DFT results

| compound | space group | method | result | experimental value |
|---|---|---|---|---|
| tetragonal Ba2AlTaN4 | I-4, tetragonal | r2SCAN meta-GGA | density 6.53 g/cm³; cohesive energy 5.65 eV/atom | - |
| cubic LaPt4Cd | F-43m, cubic | r2SCAN meta-GGA | density 15.17 g/cm³; energy above competing phases -68 meV/atom; cohesive energy 5.52 eV/atom; states at Fermi level 0.37 per eV per atom | - |
| rhombohedral BeGaAsTe | R3m, rhombohedral | r2SCAN meta-GGA | density 5.14 g/cm³; energy above competing phases 14 meV/atom; cohesive energy 3.39 eV/atom | - |
| tetragonal CaMnGe | P4/nmm, tetragonal | r2SCAN meta-GGA | density 4.34 g/cm³; energy above competing phases -93 meV/atom; cohesive energy 3.68 eV/atom | - |
| trigonal CaPbTeO6 | P312, trigonal | r2SCAN meta-GGA | density 6.19 g/cm³; cohesive energy 4.32 eV/atom | - |
| rhombohedral FeCu | R-3m, rhombohedral | DFT (PBEsol) | density 8.751 g/cm³; mean distance to the nearest neighbour 2.488 Å; lattice constant a 2.488 Å; lattice constant c 12.68 Å; mean distance from the Fe site to its 12 nearest neighbours 2.522 Å | - |
| MgBeH4 | I-4 | r2SCAN meta-GGA | density 0.93 g/cm³; energy above competing phases 35 meV/atom; cohesive energy 2.62 eV/atom | - |
| cubic V4CN3 | Pm-3m, cubic | r2SCAN meta-GGA | density 6.00 g/cm³; energy above competing phases 131 meV/atom; cohesive energy 6.12 eV/atom; states at Fermi level 0.59 per eV per atom | - |
| tetragonal CoMnS2 | I-42d, tetragonal | r2SCAN+rVV10 | density 3.86 g/cm³; energy above competing phases 7 meV/atom; cohesive energy 4.44 eV/atom | - |
| hexagonal YPtGe | P63/mmc, hexagonal | r2SCAN meta-GGA | density 9.93 g/cm³; cohesive energy 5.74 eV/atom; states at Fermi level 0.649 per eV per atom | - |
| Cs4Cu4Fe3S8 | I222 | r2SCAN meta-GGA | density 4.58 g/cm³; energy above competing phases 8 meV/atom; cohesive energy 3.82 eV/atom | - |
| Ag2HgI4 | I-4 | r2SCAN+rVV10 | density 6.03 g/cm³; energy above competing phases 5 meV/atom; cohesive energy 2.13 eV/atom | density = 6.1 g/cm³ (298 K) |
| tetragonal SmNi2Ge2 | I4/mmm, tetragonal | DFT (PBE) | density 8.21 g/cm³; states at Fermi level 0.69 per eV per atom | - |
| orthorhombic Na2Pt3Si5 | Ibam, orthorhombic | r2SCAN meta-GGA | density 7.63 g/cm³; energy above competing phases 46 meV/atom; cohesive energy 4.76 eV/atom; states at Fermi level 0.38 per eV per atom | - |
| tetragonal Cs2TlIn2 | I4/mmm, tetragonal | DFT (PBE) | density 5.44 g/cm³; energy above competing phases 0 meV/atom; cohesive energy 1.78 eV/atom; states at Fermi level 0.08 per eV per atom | - |
| orthorhombic CsFe2Se3 | Cmcm, orthorhombic | r2SCAN meta-GGA | density 4.59 g/cm³; energy above competing phases -41 meV/atom; cohesive energy 3.77 eV/atom | - |
| tetragonal Ta5NiGe2 | I4/mcm, tetragonal | r2SCAN meta-GGA | density 14.34 g/cm³; energy above competing phases -27 meV/atom; cohesive energy 6.91 eV/atom; states at Fermi level 0.42 per eV per atom | - |
| tetragonal KAgZn2F6 | P4/mmm, tetragonal | r2SCAN meta-GGA | density 5.02 g/cm³; energy above competing phases 17 meV/atom; cohesive energy 3.61 eV/atom | - |
| rhombohedral LaZrSe2 | R-3m, rhombohedral | r2SCAN meta-GGA | density 6.70 g/cm³; energy above competing phases 190 meV/atom; cohesive energy 5.38 eV/atom; states at Fermi level 0.52 per eV per atom | - |
| cubic FeRh3 | Pm-3m, cubic | r2SCAN meta-GGA | density 11.22 g/cm³; states at Fermi level 0.89 per eV per atom | - |
| tetragonal BiSbCl4 | I4, tetragonal | r2SCAN+rVV10 | density 4.64 g/cm³; energy above competing phases 143 meV/atom; cohesive energy 2.68 eV/atom | - |
| rhombohedral Na2PbSnF6 | R3, rhombohedral | r2SCAN meta-GGA | density 5.09 g/cm³; energy above competing phases 36 meV/atom; cohesive energy 4.01 eV/atom | - |
| trigonal BaHg2P2 | P-3m1, trigonal | r2SCAN meta-GGA | density 7.70 g/cm³; energy above competing phases 116 meV/atom; cohesive energy 2.44 eV/atom; states at Fermi level 0.03 per eV per atom | - |
| Li2SrGe | Pmmn | r2SCAN meta-GGA | density 3.14 g/cm³; energy above competing phases -34 meV/atom; cohesive energy 2.70 eV/atom; states at Fermi level 0.09 per eV per atom | - |